Task: estimate the MACE-MPA-0 (machine-learned potential) result for wolframite-type GaTaO$_{4}$.
Answer: unit-cell volume (12 atoms) 131.9 Å³ and volume per atom 10.99 Å³

Task: estimate the rev-vdW-DF2 result for rhombohedral Bi2 Ge1 S4 (#166).
Answer: unit-cell volume (hexagonal axes, Z = 3) 512.4 Å³